Calculated properties

Zr3Ti2 [C2/c, monoclinic] by r²SCAN => unscreened Drude plasma energy 2.49 eV, smallest principal Drude plasma energy ħω_p 2.35 eV, lowest plasmon energy ħω_pl 9.49 eV, LSPR quality factor −ε′/ε″ (λ = 633 nm) 0.10, opaque-surface solar absorptance α_sol 37 %, luminous transmittance of a 10 nm thick film 17 %